Hg2AsCl [Pmma]
functional: r²SCAN+rVV10
volume of the conventional unit cell (16 atoms): 462.1 Å³

rock-salt ScN [Fm-3m]
functional: r²SCAN
volume of the unit cell: 91.64 Å³
number of atoms in the cell: 8

hexagonal LaSm₃ [P6₃/mmc]
functional: r²SCAN
unit cell volume (Z = 2): 287.2 Å³

B1 CdO
functional: r²SCAN+rVV10
unit-cell volume: 104.4 Å³
number of formula units Z: 4

CuInSeS [Cc]
functional: r²SCAN
unit cell volume: 364.6 Å³
number of atoms in the cell: 16
volume per atom: 22.79 Å³

NaBePO4 [Cm]
functional: HSE06
unit-cell volume: 161.6 Å³
number of formula units Z: 2

rhombohedral Ti₂NP [R3m]
functional: HSE12
cell volume (hexagonal axes): 142.1 Å³
number of atoms in the cell: 12
volume per atom: 11.84 Å³

monoclinic Sc₈NiAu₂ [C2/m]
functional: r²SCAN
unit cell volume: 462.0 Å³
number of formula units Z: 2
volume per atom: 21.00 Å³